First-principles data

Crystal & Symmetry & Theory & Result \\
\hline
Cu$_4$SiGeSe$_6$ & Cm, No. 8 & MACE-MPA-0 (machine-learned potential) & unit cell volume 524.1 Å³; number of formula units Z 2; volume per atom 21.84 Å³ \\
LuCu$_2$Si$_2$ & I4/mmm, No. 139 & GGA-PBEsol & unit cell volume 148.2 Å³; number of atoms in the cell 10 \\
Nb$_2$W$_3$Mo$_4$ & P$\bar{3}$m1, No. 164 & N12 & unit cell volume (Z = 1) 143.8 Å³; volume per atom 15.98 Å³ \\
MnCoAs & Pnma & r²SCAN & unit cell volume 159.4 Å³; number of formula units Z 4 \\
TaMoN$_2$ & P$\bar{3}$m1, No. 164 & GGA-PBEsol & unit cell volume (Z = 1) 40.76 Å³ \\
KCuTe & P4/nmm, No. 129 & r²SCAN & unit cell volume 162.6 Å³; number of atoms in the cell 6 \\
ordered Cd$_{0.5}$Zn$_{0.5}$CN$_2$ & I$\bar{4}$2d, No. 122 & r2SCAN+rVV10 & unit cell volume (32 atoms) 465.0 Å³ \\
yavapaiite-type BaGe(PO4)2 & C2/m & r2SCAN0 & unit cell volume (24 atoms) 308.9 Å³ \\
Zn$_3$PtO$_5$ & Pmn2$_1$, No. 31 & r²SCAN & unit cell volume (18 atoms) 217.4 Å³ \\
Y4HfN5 & I4/m & r²SCAN & unit cell volume 277.6 Å³; number of atoms in the cell 20 \\
TaVGe & P4/nmm, No. 129 & r²SCAN & unit cell volume (6 atoms) 90.96 Å³; volume per atom 15.16 Å³ \\
Pb2NdAl3O8 & Pn-3m & r²SCAN & unit cell volume (56 atoms) 870.2 Å³; volume per atom 15.54 Å³ \\